Simulation summary

formula	space group	functional	reflection dip wavelength λ_dip [nm]	reflectivity at the dip wavelength [%]
Ti3FePd2Al3	P-62m	DFT (r2SCAN)	410	47
Sc5Ir4Au	P4/mmm	DFT (r2SCAN)	400	30
Ga3Ag5Sr2	P-4m2	DFT (r2SCAN)	720	64
GaPt2Si2	P6_3/mmc	DFT (r2SCAN)	520	38
ZnRh9Nb2	P4/mmm	DFT (r2SCAN)	510	63
Zr2SeS2	C2/c	DFT (r2SCAN)	480	22
Ru6Al5As	Immm	DFT (r2SCAN)	650	24
SnAu2Y	P6_3/mmc	DFT (r2SCAN)	700	44
InAg	Pmmn	DFT (r2SCAN)	680	78
InAuPdTi	F-43m	DFT (r2SCAN)	670	39
La2CaN	R3m	r2SCAN+rVV10	410	19
Nb2ScSr3O9	P-3m1	DFT (r2SCAN)	650	4